According to PBEsol+DMFT, CaPdIn6 in P4/mmm, #123 has a linear specific heat coefficient γ of 6.184 mJ/(mol K²). At the PBEsol+DMFT level, Pd2Ag3 in R-3m shows a linear specific heat coefficient γ of 3.110 mJ/(mol K²). At the PBEsol+DMFT level, Sc2TiAuC in P4/mmm, #123 (at 4 GPa) shows a linear specific heat coefficient γ of 7.785 mJ/(mol K²). At the PBEsol+DMFT level, Ni2Cu in P-3m1, #164 shows a linear specific heat coefficient γ of 40.47 mJ/(mol K²). According to PBEsol+DMFT, TaNbCo2Al4 in P-4m2, #115 has a linear specific heat coefficient γ of 16.240 mJ/(mol K²). According to PBEsol+DMFT, rutile VO2 has a linear specific heat coefficient γ of 21.429 mJ/(mol K²). At the PBEsol+DMFT level, Hf3TiSe5Te3 in P3m1, #156 shows a linear specific heat coefficient γ of 5.17 mJ/(mol K²). Measurements on Co2B (I4/mcm) find a Sommerfeld coefficient of 13.401 mJ/(mol K²). According to PBEsol+DMFT, Co2B in I4/mcm, #140 has a linear specific heat coefficient γ of 31.89 mJ/(mol K²). According to PBEsol+DMFT, Cr3Ge in Pm-3n has a linear specific heat coefficient γ of 9.240 mJ/(mol K²). At the PBEsol+DMFT level, HgNi in Pm-3m (-0.75% biaxial strain in the (001) plane) shows a linear specific heat coefficient γ of 4.098 mJ/(mol K²). According to PBEsol+DMFT, MnVB6 in Cm has a linear specific heat coefficient γ of 15.312 mJ/(mol K²). At the PBEsol+DMFT level, MoNi2Si2 in I4/mmm, #139 shows a linear specific heat coefficient γ of 3.570 mJ/(mol K²). According to PBEsol+DMFT, ZrTiBSe in R3m, #160 has a linear specific heat coefficient γ of 4.796 mJ/(mol K²). According to PBEsol+DMFT, CoNiAgCu in Pmm2, #25 (+1% uniaxial deformation along [001], cell otherwise fixed) has a linear specific heat coefficient γ of 103.20 mJ/(mol K²). According to PBEsol+DMFT, LaCrB4 in Cmmm, #65 has a linear specific heat coefficient γ of 1.164 mJ/(mol K²). According to PBEsol+DMFT, SrRu2GeP in I4mm has a linear specific heat coefficient γ of 5.685 mJ/(mol K²). According to PBEsol+DMFT, Ti4N in Pm-3m, #221 has a linear specific heat coefficient γ of 15.090 mJ/(mol K²). At the PBEsol+DMFT level, a (001)-oriented surface of Ti6C2N in P42/mnm, #136 (9.2 Å thick film) shows a linear specific heat coefficient γ of 30.294 mJ/(mol K²). At the PBEsol+DMFT level, a (10-10)-oriented surface of Ir5Co in P-62m, #189 (8.1 Å thick film) (remark: not the ground state) shows a linear specific heat coefficient γ of 25.368 mJ/(mol K²). According to PBEsol+DMFT, MoVS3Se in Pm, #6 has a linear specific heat coefficient γ of 9.636 mJ/(mol K²). According to PBEsol+DMFT, BaNiSi in P4/nmm has a linear specific heat coefficient γ of 4.794 mJ/(mol K²). At the PBEsol+DMFT level, Ti2BiAs in R-3m, #166 (lattice fixed to that of Zr2BiAs) shows a linear specific heat coefficient γ of 8.040 mJ/(mol K²). At the PBEsol+DMFT level, Ti4AgAl5 in P4/mmm, #123 shows a linear specific heat coefficient γ of 23.61 mJ/(mol K²). At the PBEsol+DMFT level, NiAs-type NbS in P63/mmc shows a linear specific heat coefficient γ of 3.560 mJ/(mol K²).